We ran r2SCAN meta-GGA on ZnMnLa2As2O2 [P-4m2] (temperature: 300 K) and found that its median speed (heat carriers along the worst direction) is 1.9 km/s and its median lifetime (heat carriers along the worst direction) is 51 ps. We ran r2SCAN+rVV10 on alpha-BeCl2 [Ibam] (temperature: 300 K) and found that its median speed (heat carriers along the worst direction) is 1.5 km/s and its median lifetime (heat carriers along the worst direction) is 6.1 ps. When RuMgO4 [P2/c] (temperature: 300 K) is calculated with r2SCAN meta-GGA, the median speed (heat carriers along the best direction) is 2.8 km/s and the median lifetime (heat carriers along the best direction) is 5.8 ps. We ran r2SCAN meta-GGA on BaPtRuO6 [P312] (at 300 K) and found that its median speed (heat carriers along the worst direction) is 1.5 km/s and its median lifetime (heat carriers along the worst direction) is 12 ps. We ran r2SCAN+rVV10 on GeP2S6 [R3] (temperature: 600 K) and found that its median speed (heat carriers along the worst direction) is 2.1 km/s and its median lifetime (heat carriers along the worst direction) is 16 ps. We ran r2SCAN+rVV10 on HfGeTe4 [Cmc21] (temperature: 600 K) and found that its median speed (heat carriers along the best direction) is 1.4 km/s and its median lifetime (heat carriers along the best direction) is 10 ps. When GeP [R3m] (temperature: 600 K) is calculated with r2SCAN+rVV10, the median speed (heat carriers along the worst direction) is 1.4 km/s and the median lifetime (heat carriers along the worst direction) is 72 ps. We ran r2SCAN meta-GGA on Mn2Pr2O3Se2 [I4/mmm] (temperature: 300 K) and found that its median speed (heat carriers along the best direction) is 2.2 km/s and its median lifetime (heat carriers along the best direction) is 1.1 ps. We ran r2SCAN+rVV10 on Al2BiSe4 [P4/nnc] (temperature: 600 K) and found that its median speed (heat carriers along the worst direction) is 1.2 km/s and its median lifetime (heat carriers along the worst direction) is 26 ps. We ran r2SCAN meta-GGA on AlB2 [P6/mmm] (temperature: 600 K) and found that its median speed (heat carriers along the best direction) is 6.9 km/s and its median lifetime (heat carriers along the best direction) is 0.58 ps. We ran r2SCAN meta-GGA on HfGd2O5 [Pnma] (temperature: 300 K) and found that its median speed (heat carriers along the worst direction) is 1.7 km/s and its median lifetime (heat carriers along the worst direction) is 31 ps. We ran r2SCAN meta-GGA on KSn4P3O12 [R3c] (temperature: 300 K) and found that its median speed (heat carriers) is 1.6 km/s. We ran r2SCAN meta-GGA on PrKO2 [R-3m] (temperature: 600 K) and found that its median speed (heat carriers along the best direction) is 2.3 km/s and its median lifetime (heat carriers along the best direction) is 2.5 ps. When RhGaZn3O6 [R3m] (temperature: 600 K) is calculated with r2SCAN meta-GGA, the median speed (heat carriers along the worst direction) is 2.5 km/s and the median lifetime (heat carriers along the worst direction) is 20 ps. We ran r2SCAN+rVV10 on SnPtSe4 [P2/m] (temperature: 300 K) and found that its median speed (heat carriers along the best direction) is 2.1 km/s and its median lifetime (heat carriers along the best direction) is 21 ps. When MnTa2S6 [C2/m] (at 300 K) is calculated with r2SCAN+rVV10, the median speed (heat carriers along the worst direction) is 1.2 km/s and the median lifetime (heat carriers along the worst direction) is 79 ps. When AuCsPSeS2 [C2/m] (temperature: 600 K) is calculated with r2SCAN+rVV10, the median speed (heat carriers along the best direction) is 1.3 km/s and the median lifetime (heat carriers along the best direction) is 5.8 ps. We ran r2SCAN+rVV10 on CuH2Se2O6 [P21/c] (temperature: 300 K) and found that its median speed (heat carriers along the worst direction) is 1.5 km/s. When AlPbIO6 [P312] (temperature: 300 K) is calculated with r2SCAN meta-GGA, the median speed (heat carriers along the worst direction) is 1.9 km/s and the median lifetime (heat carriers along the worst direction) is 13 ps. We ran r2SCAN+rVV10 on Rb2PdP2 [Cmcm] (at 300 K) and found that its median speed (heat carriers along the worst direction) is 1.3 km/s and its median lifetime (heat carriers along the worst direction) is 8.2 ps. We ran r2SCAN meta-GGA on Zr2S [Pnnm] (at 600 K) and found that its median speed (heat carriers along the worst direction) is 2.0 km/s and its median lifetime (heat carriers along the worst direction) is 9.7 ps. We ran r2SCAN+rVV10 on ordered Sc2Te2.5Se0.5 [C2/m] (temperature: 600 K) and found that its median speed (heat carriers along the best direction) is 1.3 km/s and its median lifetime (heat carriers along the best direction) is 6.1 ps. When KGe3As3 [Pnma] (temperature: 600 K) is calculated with r2SCAN+rVV10, the median speed (heat carriers along the worst direction) is 0.72 km/s and the median lifetime (heat carriers along the worst direction) is 7.1 ps. We ran r2SCAN meta-GGA on PtCuAgO4 [C2/m] (temperature: 600 K) and found that its median speed (heat carriers along the best direction) is 2.1 km/s and its median lifetime (heat carriers along the best direction) is 4.1 ps.